Ag2HfWO6 [No. 148] was studied in r2SCAN+D3(BJ), where its unit cell volume (hexagonal axes) equals 364.2 Å³, its number of atoms in the cell equals 30 and its volume per atom equals 12.14 Å³. Within DFT-PBEsol, LiPbP [P4/nmm] is found to have a unit cell volume (6 atoms) of 119.6 Å³ and a volume per atom of 19.94 Å³. NaAg3Cl3Br [No. 123] was studied in AM05, where its unit cell volume (Z = 1) equals 174.1 Å³. Within EAM (force field), L11 NiCu is found to have a unit cell volume (hexagonal axes, Z = 3) of 67.94 Å³. CaCuO2 [No. 123] was studied in MACE-MPA-0 (machine-learned potential), where its unit cell volume equals 48.39 Å³ and its number of formula units Z equals 1. Within DFT-r2SCAN, LaZn2Sn2 [No. 139] is found to have a unit cell volume of 235.4 Å³ and a number of formula units Z of 2. KOs2O6 [No. 227] was studied in SCAN, where its unit cell volume (72 atoms) equals 1017 Å³. Cs4CaPb3Br12 [No. 229] was studied in DFT-r2SCAN, where its unit cell volume equals 1633 Å³ and its number of atoms in the cell equals 40. Within r2SCAN+rVV10, Cs3ZrAs2 [Ibam] is found to have a unit cell volume of 951.8 Å³, a number of atoms in the cell of 24 and a volume per atom of 39.66 Å³. Rb2NaP [No. 194] was studied in DFT-HSE06, where its unit cell volume equals 273.5 Å³ and its number of atoms in the cell equals 8. Within r2SCAN+rVV10, Hg2Zn3Sn5P10 [No. 43] is found to have a unit cell volume of 3746 Å³, a number of formula units Z of 8 and a volume per atom of 23.41 Å³. Within DFT-PBEsol, Ga3InN4 [No. 156] is found to have a unit cell volume of 98.84 Å³ and a number of formula units Z of 1. ZrNb5N6 [No. 65] was studied in DFT-PBE, where its unit cell volume (Z = 2) equals 264.4 Å³. Within DFT-r2SCAN, NbRh2Zn [Pmmn] is found to have a unit cell volume (8 atoms) of 116.5 Å³. TaVMo [No. 156] was studied in r2SCAN+rVV10, where its unit cell volume equals 46.86 Å³ and its number of atoms in the cell equals 3. Within r2SCAN+rVV10, Zn2TaN3 [Cmc21] is found to have a unit cell volume (Z = 4) of 299.3 Å³. Within DFT-r2SCAN, monoclinic Nb12WO33 is found to have a unit cell volume (92 atoms) of 1277 Å³ and a volume per atom of 13.88 Å³. Hg2Cd2O3S [No. 123] was studied in DFT-PBE, where its unit cell volume (Z = 1) equals 126.3 Å³. NaAuBr2 [No. 166] was studied in PET-OMat-S (machine-learned potential), where its unit cell volume (hexagonal axes) equals 430.4 Å³ and its number of formula units Z equals 3. Within DFT (LDA), Pd2SSe [P-4m2] is found to have a unit cell volume (4 atoms) of 77.15 Å³. Within optB88-vdW, Hf4InGa [C2/m] is found to have a unit cell volume of 252.3 Å³ and a number of formula units Z of 2. Within DFT-r2SCAN, NaAuCl2 [No. 123] is found to have a unit cell volume of 85.75 Å³, a number of atoms in the cell of 4 and a volume per atom of 21.44 Å³. Within DFT-PBEsol, La2NCl [No. 166] is found to have a unit cell volume (hexagonal axes, Z = 3) of 252.2 Å³. Rb2OsO4 [No. 139] was studied in DFT-r2SCAN, where its unit cell volume (Z = 2) equals 216.9 Å³. InAl2SbAs2 [No. 119] was studied in DFT-PBEsol, where its unit cell volume equals 320.3 Å³ and its number of atoms in the cell equals 12. Within HISS, HfPb [No. 63] is found to have a unit cell volume (8 atoms) of 192.2 Å³. Within r2SCAN+rVV10, In2Ge2Te5 [No. 1] is found to have a unit cell volume (Z = 3) of 865.6 Å³. antifluorite Mg2Ge [Fm-3m] was studied in MACE-MPA-0 (a learned potential that was trained on PBE), at its own relaxed structure and not DFT's, where its unit cell volume (Z = 4) equals 260.5 Å³. Fe2CoAl [No. 216] was studied in DFT-r2SCAN, where its unit cell volume equals 186.6 Å³ and its number of atoms in the cell equals 16. Within DFT (LDA), ZnCdRh4O8 [No. 216] is found to have a unit cell volume of 628.3 Å³ and a number of formula units Z of 4. Within r2SCAN+U+rVV10, Fr3Mn2Br7 [No. 139] is found to have a unit cell volume of 839.0 Å³ and a number of atoms in the cell of 24. Within BEEF-vdW, K3CdB5O10 [No. 14] is found to have a unit cell volume of 1128 Å³ and a number of formula units Z of 4.